First-principles data

When CrSnO₄ (space group P2₁3) is calculated with r²SCAN+rVV10, the unit cell volume (Z = 4) is 333.2 Å³.

We ran r²SCAN+rVV10 on TlNbO3 (space group R3m) and found that its unit cell volume (hexagonal axes) is 204.8 Å³ and its number of atoms in the cell is 15.

We ran r²SCAN+rVV10 on La₃AsTe₃ (space group Pnma) and found that its unit cell volume (28 atoms) is 933.0 Å³ and its volume per atom is 33.32 Å³.

When Li₂LaSi₂C (space group I4/mmm) is calculated with PBEsol, the unit cell volume (12 atoms) is 209.4 Å³ and the volume per atom is 17.45 Å³.

When Mg₂TiSiO₆ (space group R3) is calculated with SevenNet-0 (machine-learned potential), the unit cell volume (hexagonal axes) is 293.5 Å³, the number of formula units Z is 3 and the volume per atom is 9.783 Å³.

We ran N12 on SnHgS₂ (space group R3̄m) and found that its unit cell volume (hexagonal axes) is 325.7 Å³ and its number of atoms in the cell is 12.

We ran r2SCAN on LaZrPtH (space group P4/nmm) and found that its unit cell volume is 160.5 Å³ and its number of formula units Z is 2.

We ran r2SCAN on SrCa2BiN3 (space group Cmmm) and found that its unit cell volume (Z = 4) is 570.6 Å³.

We ran PET-OMat-S (machine-learned potential) on Pb3GeSn2 (space group P3m1) and found that its unit cell volume is 227.6 Å³ and its number of atoms in the cell is 6.

When defect chalcopyrite ZnGa₂Se₄ is calculated with PET-OMAD-S (machine-learned potential), the unit cell volume is 329.2 Å³ and the number of formula units Z is 2.

We ran PBEsol on CaPdCuGe₂ (space group I4̄m2) and found that its unit cell volume (Z = 2) is 177.5 Å³ and its volume per atom is 17.75 Å³.

We ran PBE on InAlGaAs₃ (space group Cm) and found that its unit cell volume is 612.7 Å³, its number of atoms in the cell is 24 and its volume per atom is 25.53 Å³.

We ran r²SCAN+rVV10 on Al3P2As (space group P3m1) and found that its unit cell volume is 126.8 Å³ and its number of atoms in the cell is 6.

When vacancy-ordered double perovskite Cs2PtCl6 (space group Fm-3m) is calculated with r2SCAN, the unit cell volume is 1105 Å³ and the number of atoms in the cell is 36.

We ran SevenNet-0 (machine-learned potential) on MnCoFe₆Pt₂Ni₆ (space group Cm) and found that its unit cell volume is 377.1 Å³ and its number of formula units Z is 2.

We ran r2SCAN on LaIr₂B₂ (space group Fddd) and found that its unit cell volume (40 atoms) is 613.2 Å³.

When Li (space group Fm-3m) is calculated with r2SCAN, the unit cell volume is 80.34 Å³ and the number of atoms in the cell is 4.

When HfSiC2 (space group P3m1) is calculated with PET-MAD-S 1.6 (machine-learned potential), the unit cell volume (8 atoms) is 104.7 Å³ and the volume per atom is 13.09 Å³.

When Y₂SeS₂ (space group Immm) is calculated with r2SCAN, the unit cell volume (10 atoms) is 276.8 Å³ and the volume per atom is 27.68 Å³.

We ran MACE-MPA-0 (machine-learned potential) on SrLaAgIn (space group F-43m) and found that its unit cell volume (16 atoms) is 488.0 Å³ and its volume per atom is 30.50 Å³.

When BaCu₂Ge (space group P6₃/mmc) is calculated with PBEsol, the unit cell volume is 170.9 Å³ and the number of formula units Z is 2.

We ran optB86b-vdW on PdPtI₄ (space group P4₂/m) and found that its unit cell volume is 412.0 Å³, its number of atoms in the cell is 12 and its volume per atom is 34.33 Å³.

We ran HSEsol on Na₂ZnGe₂Se₆ (space group I4/mcm) and found that its unit cell volume is 1127 Å³ and its number of formula units Z is 4.

When ordered Sc₀.₅Ga₀.₅N (space group R3̄m) is calculated with PET-OMAD-S+D3(BJ) (machine-learned potential), the unit cell volume (hexagonal axes, 12 atoms) is 120.6 Å³ and the volume per atom is 10.05 Å³.